Calculated properties

formula & symmetry & theory & remark & result \\
\hline
CuDy2Ga & P4/mmm & SevenNet-l3i5 (machine-learned potential) & not the ground state & cell volume V (4 atoms) 87.19 Å³ \\
Li2S2Sn & P-3m1 & r2SCAN & - & cell volume V (5 atoms) 97.95 Å³ \\
CrNi6Ta & Pmm2 & r2SCAN & - & cell volume V 92.00 Å³; number of formula units Z 1 \\
Pr2SnAu2 & P4/mbm & PBEsol & - & cell volume V 243.2 Å³; number of formula units Z 2; volume per atom 24.32 Å³ \\